DFT results

Crystal  Symmetry  Method  Remark  Magnetic moment [μB per formula unit]
Ni2 O6 Te1  No. 136  r²SCAN  -  0.00
MnVO$_3$-II  -  r2SCAN+U  -  0.00
Nb$_2$VS$_6$ (niobium vanadium sulfide)  No. 162  HISS  another spin order may be lower  3.00
Mn-Co-Pd compound MnCo$_4$Pd  No. 10  PBEsol+SOC  another spin order may be lower  10.55
orthorhombic CuFe$_2$S$_3$  -  PBE+U  in its own antiferromagnetic order  0.00
AgRuTeO6  P-31c  r²SCAN  -  0.00
Rh-Ni compound Rh$_3$Ni$_5$  No. 119  TM  -  4.76
IrTl$_2$BiO$_8$ (iridium thallium bismuth oxide)  No. 65  r²SCAN  another spin order may be lower  1.97
Hf$_4$ZrN$_5$ (hafnium zirconium nitride)  No. 166  r²SCAN  -  0.00
MgFeRh$_2$C (magnesium iron rhodium carbide)  No. 123  r²SCAN  -  0.00
MnFe$_2$V$_2$O$_8$ (manganese iron vanadium oxide)  No. 64  PBE+U  another spin order may be lower  3.00
Bi2W2O9  Pbcn  HSE  -  0.00
Heusler Ru$_2$NbGa  -  r²SCAN  -  0.00
Ni$_8$VS$_8$ (nickel vanadium sulfide)  No. 225  r²SCAN  -  0.09
Sn$_3$S$_4$ (tin sulfide)  No. 221  r²SCAN  -  0.00
F1 O5 V3  No. 2  r2SCAN+U  -  0.00
Na3SbSe3  P213  r2SCAN+rVV10  -  0.00
O4 Si1 Th1  No. 141  r2SCAN+rVV10  -  0.00
LiAlS2  I41/amd  r²SCAN  -  0.00
orthorhombic CoTe2  Pnnm  r²SCAN  -  1.00
monoclinic Cu$_2$SnS$_3$  -  r²SCAN  -  0.00
Ba$_5$V$_3$Mn$_2$O$_{15}$ (barium vanadium manganese oxide)  No. 164  PBE+U  another spin order may be lower  9.0
AlCrO$_3$ (aluminum chromium oxide)  No. 194  r²SCAN  -  0.00
Eu$_4$Zn$_3$Si$_5$ (europium zinc silicide)  No. 187  PBE+U  -  0.00
TbTiSi (terbium titanium silicide)  No. 129  r²SCAN  4f moments left out  0.4
RbPd4As2  Cmmm  r²SCAN  -  0.00
Rb2MnFeSe4  Fddd  r2SCAN+rVV10  -  0.00
Y$_3$NpSb$_4$ (yttrium neptunium antimonide)  No. 221  HISS  another spin order may be lower  3.64
Mg-Mn-Pt compound MgMnPt$_2$  No. 65  r²SCAN  other calculations of this phase find no net moment  4.54
Co-Al compound Co$_5$Al$_4$  No. 139  r²SCAN  the magnetic order is undecided  2.90
As1 Gd1 O4  No. 141  PBE+U  other calculations of this phase find no net moment  7.00
CaMn$_2$Se$_4$ (calcium manganese selenide)  No. 227  PW91  not the ground state  7.99